Crystal & Symmetry & Method & Thermal pressure coefficient along the a axis at 300 K [MPa/K] & Thermal pressure coefficient along the b axis at 300 K [MPa/K] & ∂P$_c$/∂T at constant strain at 300 K [MPa/K] \\
\hline
CuAu-ordered CuInS2 & P-4m2 & r2SCAN & 2.0 & 2.0 & 1.9 \\
Al6C3N2 & R-3m & r2SCAN & 2.2 & 2.2 & 2.8 \\